DFT results

Ga2LaNi4Zr (space group P-6m2, No. 187) | LDA | average DOS within approximately ±0.2 eV of the Fermi level 0.737 states/eV per atom
Ge2SSeSn2Te2 (space group Pm, No. 6) | r2SCAN+rVV10 | min. optical phonon freq. at Γ (imag. as negative) 29.32 cm^-1